Calculated properties

| formula | space group | case | method | remark | result |
|---|---|---|---|---|---|
| Mo2O5 | Cccm | - | r2SCAN+U | - | bulk modulus B_0 39 GPa |
| Fm-3m RbF(100) on Cmc21 Sr2Nb2O7(010) | - | - | r2SCAN+rVV10 | - | W_sep 0.600 J/m2; shortest film–substrate distance 2.51 Å; interfacial dipole -2.26 eV |
| CoNiP2 | Pmc21 | - | r²SCAN | - | elastic modulus c44 111 GPa; elastic modulus c55 104 GPa; elastic modulus c66 44.0 GPa |
| Cs2Pa2NpSe6 | C2/m | - | r2SCAN+rVV10 | - | distance between the nearest protactinium and selenium atoms 2.90 Å; distance between the nearest neptunium and selenium atoms 2.95 Å; distance between the nearest cesium and selenium atoms 3.60 Å |
| DyPSe3S | P-1 | S vacancy | DD-RSH-CAM | further charges may be stable; 4f levels left out | (+/0) charge transition level above the VBM 0.94 eV; (+/0) charge transition level below the CBM 1.61 eV |
| SrAsO3 | P1 | - | r²SCAN | - | electron effective mass at 9° from [10−1] 0.70 m_0; electron effective mass at 18° from [101] 1.3 m_0; electron effective mass m* along a direction tilted 14° from the reciprocal axis b* 1.7 m_0 |
| LiTl2MnCl6 | P-3m1 | - | r2SCAN+U+rVV10 | - | Mn-site μ_spin magnitude (incl. SOC) 3.93 Bohr magnetons; net spin magnetisation including spin-orbit coupling 4.00 μB per formula unit |
| W2InGaO8 | Imm2 | at 1.5 GPa | HSE | - | computed bandgap 0.00 eV |
| Rb4KU3O12 | Im-3m | - | r²SCAN | - | formation energy per atom -2.81 eV/atom |
| Sr2NiCu | R3m | - | r²SCAN | - | ρ(300 K) 11.5 μΩ cm |
| Sr4SbAsI2 | P2/m | - | r2SCAN+rVV10 | - | absolute value of the nuclear quadrupole coupling constant of arsenic 28.8 MHz; highest zero-field quadrupole resonance frequency of the As nuclei 15.1 MHz |
| YZnInSe3 | Cmcm | - | r2SCAN+rVV10 | - | mean atoms-in-molecules (AIM) charge on Y 1.94 e; mean atoms-in-molecules (AIM) charge on Zn 0.69 e; mean atoms-in-molecules (AIM) charge on In 0.69 e; mean atoms-in-molecules (AIM) charge on Se -1.11 e |
| Sr2AuAl | P21/m | - | r²SCAN | - | partial DOS of Sr 4d states at E_F per eV and Sr atom 0.55; partial DOS of Au 5d states at E_F per eV and Au atom 0.071; partial DOS of Al 3p states at E_F per eV and Al atom 0.91 |
| Sr2MnPt3Sn4 | P-4m2 | - | r²SCAN | - | DOS at the Fermi level (SOC included) 0.43 per eV per atom |
| C7H11NO4S | P-1 | - | r2SCAN+rVV10 | - | pressure coefficient of the band gap dE_g/dP -88.9 meV/GPa; computed dE_g/d ln V 1.27 eV; computed volume deformation potential of the minimum direct band gap 1.27 eV; bulk modulus under hydrostatic loading 14.2 GPa |
| Hf5RhSb2 | I4/mcm | - | LDA | - | calculated density 13.05 g cm⁻³; formation energy with respect to competing phases 45 meV per atom; electronic DOS g(E_F) 1.09 per eV per atom |